F1 Pr1 S1 in P4/nmm was studied in PBEsol+U (remark: other calculations of this phase find no net moment), where its total spin moment equals 2.00 μB/formula unit. Within r²SCAN, FeCo6Ga3 in P21/m is found to have a total magnetic moment per formula unit of 11.25 μB. Within GGA-PBE, Co5 Fe1 Ge4 in Cm is found to have a total magnetic moment of 4.09 μB per formula unit. Al3 Li2 Ni1 Y3 in P-62m was studied in optB86b-vdW, where its net magnetic moment equals 0.00 μB/formula unit. Within r²SCAN, C2 Co3 Cr6 Ni1 Si2 in R-3m is found to have a net magnetic moment of 0.00 μB/formula unit. wurtzite AlN in P63mc was studied in r2SCAN+rVV10, where its net moment per formula unit equals 0.00 μB. Ge2 Ni2 Th1 in I4/mmm was studied in r2SCAN+rVV10, where its magnetic moment equals 0.00 μB per formula unit. Within r²SCAN, As2 Sc3 in P4/mbm (remark: the magnetic order is undecided) is found to have a total spin moment of 0.83 μB/formula unit. Li2CaSiO4 in I-42m was studied in r²SCAN, where its net moment per formula unit equals 0.00 μB. Within r2SCANh, La3 Mo6 O24 Pb1 in P1 is found to have a total spin moment of 0.00 μB per formula unit. Cu5O8 in F-43m was studied in optB88-vdW (remark: another spin order may be lower), where its net moment equals 4.70 μB/formula unit. Within GGA-PBEsol, UPt2In in I4/mmm is found to have a magnetic moment of 0.00 μB/formula unit.